Simulation summary

Formula; Functional; Result
fcc Au (111)/tetragonal Sr4As2O (001) junction; r2SCAN+rVV10; "minimum atom–atom distance between film and substrate 2.58 Å; interfacial dipole 2.53 eV"
Fm-3m Pb(100) on R-3m BaSiF6(10-10); r2SCAN+rVV10; "minimum atom–atom distance between film and substrate 3.07 Å; interfacial dipole 0.02 eV"
cubic MgAl2O4 (100)/orthorhombic Sr2Ta2O7 (010) junction, lattice match 2; r2SCAN+rVV10; minimum atom–atom distance between film and substrate 1.82 Å
trigonal Sb2Te (0001)/cubic CuCl (110) junction; r2SCAN+rVV10; "minimum atom–atom distance between film and substrate 2.48 Å; interfacial dipole -0.50 eV"
orthorhombic Co2Si (101)/trigonal CaMg2As2 (0001) junction; r2SCAN+rVV10; "minimum atom–atom distance between film and substrate 2.34 Å; interfacial dipole 2.30 eV"
Fm-3m Co2FeAl(100) on Fd-3m ZnGa2O4(100); r2SCAN+rVV10; "minimum atom–atom distance between film and substrate 1.75 Å; interfacial dipole -1.93 eV"
tetragonal NbAs (001)/D03 Fe3Si (100) junction; r2SCAN+rVV10; minimum atom–atom distance between film and substrate 2.31 Å
MAX-phase V2GaC (0001)/tetragonal RbAgO (101) junction; r2SCAN+rVV10; "minimum atom–atom distance between film and substrate 1.96 Å; interfacial dipole 3.44 eV"
P63/mmc Tc(0001) on R-3m Bi2GeTe4(0001); r2SCAN+rVV10; minimum atom–atom distance between film and substrate 2.62 Å
fcc Au (110)/tetragonal AlInP2 (100) [zincblende (110)] junction; r2SCAN+rVV10; "minimum atom–atom distance between film and substrate 2.35 Å; interfacial dipole 0.416 eV"
P42/mnm IrO2(110) on P6322 SrTa4O11(10-12); r2SCAN+rVV10; minimum atom–atom distance between film and substrate 1.89 Å
hexagonal Re (10-11)/rhombohedral MgTiO3 (01-12) junction; r2SCAN+rVV10; "minimum atom–atom distance between film and substrate 1.98 Å; interfacial dipole 1.26 eV"
C49 ZrSi2 (010)/rock-salt LiF (100) junction; r2SCAN+rVV10; minimum atom–atom distance between film and substrate 2.42 Å
trigonal MgO2H2 (0001)/4H SiC (0001)A junction; r2SCAN+rVV10; minimum atom–atom distance between film and substrate 2.44 Å
P-4m2 InGaP2(001) [zincblende (100)] on I-42d MgGeP2(001); r2SCAN+rVV10; d_min across the interface 2.34 Å
L12 NbRh3 (110)/zinc-blende BeTe (110) junction; r2SCAN+rVV10; "minimum atom–atom distance between film and substrate 2.15 Å; interfacial dipole -0.58 eV"
cubic Cu3NbS4 (100)/tetragonal Cu2CdSnS4 (001) junction; r2SCAN+rVV10; minimum atom–atom distance between film and substrate 2.26 Å
cubic BaNbO3 (111)/orthorhombic Tl2BeF4 (100) junction; r2SCAN+rVV10; "minimum atom–atom distance between film and substrate 2.08 Å; interfacial dipole 0.688 eV"
cubic AlP (100)/cubic GaP (100) junction, lattice match 2; r2SCAN+rVV10; "d_min across the interface 2.35 Å; interfacial dipole -0.01 eV"
rock-salt GdSb (100)/zircon-type YVO4 (110) junction; r2SCAN+rVV10; "minimum atom–atom distance between film and substrate 2.25 Å; interfacial dipole -0.644 eV"
cubic NiAl (110)/monoclinic GaTe (20-1) junction; r2SCAN+rVV10; "minimum atom–atom distance between film and substrate 2.55 Å; interfacial dipole 0.685 eV"
L21 Co2FeAl (111)/rock-salt MgO (100) junction, lattice match 2; r2SCAN+rVV10; "minimum atom–atom distance between film and substrate 1.98 Å; interfacial dipole 1.55 eV"
hexagonal Ti2GaC (0001)/InSe (0001) (P6_3/mmc) junction; r2SCAN+rVV10; "minimum atom–atom distance between film and substrate 2.44 Å; interfacial dipole -0.26 eV"
P6/mmm NdGa2(10-12) on I-42m Cu2CdSiTe4(001); r2SCAN+rVV10; "minimum atom–atom distance between film and substrate 2.44 Å; interfacial dipole -1.83 eV"
hexagonal MoN (10-10)/cubic KZnF3 (100) junction; r2SCAN+rVV10; minimum atom–atom distance between film and substrate 1.92 Å
cubic Nb3Ge (111)/hexagonal SrAgP (0001) junction; r2SCAN+rVV10; "minimum atom–atom distance between film and substrate 2.39 Å; interfacial dipole -0.821 eV"
orthorhombic V3B4 (110)/cubic CdTe (100) junction; r2SCAN+rVV10; "minimum atom–atom distance between film and substrate 2.27 Å; interfacial dipole 0.56 eV"
tetragonal HfH2 (101)/cubic GeTe (100) junction; r2SCAN+rVV10; "minimum atom–atom distance between film and substrate 2.32 Å; interfacial dipole -0.538 eV"
orthorhombic Ru4Si3 (001)/rhombohedral NaScO2 (10-14) junction; r2SCAN+rVV10; "minimum atom–atom distance between film and substrate 1.72 Å; interfacial dipole 2.26 eV"
R-3m Sb(0001) on I41/a BaAu2O4(110); r2SCAN+rVV10; "minimum atom–atom distance between film and substrate 1.95 Å; interfacial dipole 0.17 eV"
tetragonal MoSi2 (001)/tetragonal NbP (001) junction; r2SCAN+rVV10; minimum atom–atom distance between film and substrate 2.54 Å
Fm-3m YB12(111) on P-31m Ta2N(0001); r2SCAN+rVV10; minimum atom–atom distance between film and substrate 2.38 Å